1. MgZr3Ru2 (P4/mmm): r2SCAN density of states at the Fermi energy 0.27 per eV per atom
2. Cu<sub>2</sub>MgRh (I-4m2), in the MgAgCu<sub>2</sub> lattice: PBEsol ρλ figure of merit for basal-plane transport 10.31 10⁻¹⁶ Ω m², (ρλ)_c 9.999 10⁻¹⁶ Ω m²
3. ε-InNi (P6/mmm), 300 K: r2SCAN cubic-to-harmonic force ratio in percent at classical thermal displacements 19, percent 4-phonon contribution to τ⁻¹ of heat-carrying phonons 8, percentage of lattice thermal conductivity from wave-like tunnelling 3
4. Mg3FeSi2O8 (Pmc21), at 300 K: r2SCAN+U lattice thermal conductivity κ<sub>L</sub> 7.7 W m-1 K-1, monoisotopic lattice thermal conductivity 7.7 W m-1 K-1, lattice thermal conductivity including grain-boundary scattering (100 nm grains) 5.3 W m-1 K-1, phonon thermal diffusivity D<sub>ph</sub> 2.8 mm²/s, constant-volume heat capacity 2.69 MJ/(m³ K), heat-capacity-weighted mean anharmonic linewidth relative to frequency (%) 1.4
5. CaGeMg(0 0 1) surface (Pnma), film thickness 8.3 Å: HSEsol+SOC calculated band gap E<sub>g</sub> 0.34 eV
6. double perovskite strontium zinc tungstate (P2<sub>1</sub>/c), nitrogen atom occupying an oxygen lattice site, on the 4e position, fractional coordinates 0.27, 0.72, 0.03: r2SCAN with HSE06 band edges (remark: The perfect crystal gains by a distortion that a defect or a carrier set off in another calculation, so it is probably unstable at 0 K, and these numbers are for the undistorted form) (2+/3+) level relative to the valence band maximum 1.07 eV, (2+/3+) level's depth below the conduction band minimum 3.51 eV
7. CrPSSe<sub>3</sub> (C2/m): r2SCAN+rVV10 Cr phonon band center 227 1/cm, P phonon band center 371 1/cm, Se phonon band center 144 1/cm, S phonon band center 268 1/cm
8. Ga<sub>4</sub>InZn<sub>2</sub> (Immm): r2SCAN ρλ along the worst axis 8.72 ×10⁻¹⁶ Ω m²
9. PdAs2 (C2/c): r2SCAN m<sub>e</sub>*[010] 0.15 m_0, electron effective mass along a direction 3° from [001] 0.19 m_0, effective mass of electrons at an angle of 3° to the normal of the (100) plane 0.43 m_0
10. GaMnSn (I4mm): PBEsol atomic volume 16.5 Å³/atom
11. Ga<sub>3</sub>PtRh<sub>2</sub> (P-3m1): r2SCAN calculated band gap E<sub>g</sub> 0.00 eV
12. chalcopyrite BeGeP<sub>2</sub>: r2SCAN n<sub>o</sub> 3.096, index of refraction for c-polarized light 3.088
13. Br<sub>2</sub>CaI<sub>2</sub>Sr (C2/m): r2SCAN+rVV10 intralayer electron effective mass 0.60 m_0, electron effective mass for density of states calculations 1.3 m_0, effective density of states at the conduction band edge at 300 K 3.6e+19 cm⁻³, energy separation to the next conduction band 0.14 eV, valence-band hole effective mass 0.89 m_0, intralayer hole effective mass 1.5 m_0
14. La<sub>2</sub>Ni<sub>4</sub>Sb<sub>3</sub>Zn (P-4m2): r2SCAN modulus of the zinc nuclear quadrupole coupling e²Qq/h 2.11 MHz, highest Zn NQR frequency 0.633 MHz
15. Fe<sub>2</sub>Nb<sub>3</sub>W (P4/mmm), ISPIN = 1: r2SCAN average DOS within approximately ±0.4 eV of the Fermi level 0.996 states/eV per atom, energy relative to the ferromagnetically initialized state 381.7 meV per Fe atom
16. HfVO4 (C2/m), +0.8% biaxial strain in the (001) plane: HSE06 magnetic moment 0.17 Bohr magnetons per atom
17. wollastonite (CaSiO3) (P-1), electrons: r2SCAN + SOC peak relaxation-time-normalized power factor at 300 K 2.9 ×10¹⁰ W/(m K² s), peak relaxation-time-normalized power factor at 600 K 8.1 ×10¹⁰ W/(m K² s), peak relaxation-time-normalized power factor at 900 K 15 ×10¹⁰ W/(m K² s)
18. B<sub>6</sub>HfNb<sub>2</sub> (P6/mmm): r2SCAN atomic volume 9.4 Å³/atom
19. cesium perrhenate (CsReO<sub>4</sub>) (R3): PBE0 high-frequency dielectric constant 2.28, wavenumber of the lowest optical phonon at the Γ point -9 1/cm, top of the phonon spectrum at Γ with the LO–TO correction applied 1035 1/cm
20. α-Ge<sub>3</sub>N<sub>4</sub>(10-10)/cubic CdS(110) interface: r2SCAN+rVV10 with HSE06 band edges valence band offset ΔE<sub>v</sub> (positive if lower in CdS) -0.140 eV, conduction band offset ΔE<sub>c</sub> (positive if lower in CdS) 1.57 eV
21. C<sub>9</sub>H<sub>12</sub>Br<sub>2</sub>CuN<sub>4</sub>O<sub>3</sub> (P-1): r2SCAN+rVV10 nearest-neighbour bond length d(O–H) 0.98 angstrom, nearest-neighbour bond length d(N–H) 1.02 angstrom, nearest-neighbour bond length d(C–H) 1.08 angstrom, nearest-neighbour bond length d(C–O) 1.26 angstrom, nearest-neighbour bond length d(C–N) 1.29 angstrom, shortest C–C distance 1.37 angstrom
22. Cu<sub>4</sub>GdIn (F-43m): r2SCAN slope of ln(magnetic moment) vs. ln(volume) 0.03, B 113 GPa
23. AsRhS (Pca2<sub>1</sub>): r2SCAN (remark: signs depend on the cell's orientation) 33 component of the linear electro-optic tensor r 0.32 pm/V, 42 component of the linear electro-optic tensor r 0.24 pm/V, 23 component of the linear electro-optic tensor r 0.22 pm/V, 13 component of the linear electro-optic tensor r -0.04 pm/V, 51 component of the linear electro-optic tensor r -0.03 pm/V
24. H-terminated diamond(110) covered by TiAl: r2SCAN with HSE06 band edges (remark: this method failed its lab check) Schottky barrier to the conduction band 4.89 eV, Schottky barrier to the valence band 0.41 eV
25. CdP<sub>4</sub>Sn<sub>2</sub>Sr (I-4): PBEsol polycrystalline shear modulus in the Voigt-Reuss-Hill approximation 9.52 GPa, isotropic Young's modulus in the Voigt–Reuss–Hill (VRH) scheme 26.73 GPa, c<sub>11</sub> 79.44 GPa, c<sub>12</sub> 48.30 GPa, c<sub>13</sub> 47.37 GPa
26. Mg<sub>6</sub>O<sub>8</sub>Zr (Fm-3m): r2SCAN conduction-band Fröhlich electron–phonon coupling constant 1.89, conduction-band polaron binding energy 157 meV, polaron effective mass m*<sub>p</sub> (electron) 0.56 m_0, mean longitudinal optical phonon energy 81 meV
27. ilmenite-type LN (R-3), biaxially strained by +2% in the (11-20) plane: LAK calculated band gap E<sub>g</sub> 4.56 eV; vs experiment: unstrained LiNbO3 (R3c): optical gap 3.8 eV (single crystal, approximate, absorption edge at 330 nm)
28. Br<sub>6</sub>Cu<sub>2</sub>Mo (R-3), biaxially strained by -1.2% in the (0001) plane: HSEsol magnetic moment 0.22 Bohr magnetons per atom
29. GeRuSe (Pmn21): HSE06 calculated band gap E<sub>g</sub> 1.15 eV
30. BaIrTeO6 (P312): r2SCAN linear pressure coefficient of E<sub>g</sub> -5.9 meV/GPa, calculated bandgap volume deformation potential α<sub>V</sub> 0.54 eV, calculated a<sub>V</sub> (lowest direct gap) 0.62 eV, slope of ln(magnetic moment) vs. ln(volume) 0.06, B 91.8 GPa
31. La2Rh4CuP3 (P-4m2): r2SCAN perceptual lightness L* 75, CIELAB a* (+ red, − green) 3, CIE b* 4, C* (CIELAB color) 5
32. BrHPbSe (C2/m): HSE06 calculated minimum direct band gap 2.46 eV, calculated E<sub>gap</sub> with SO coupling 2.06 eV, calculated lowest direct energy gap with spin–orbit effects 2.16 eV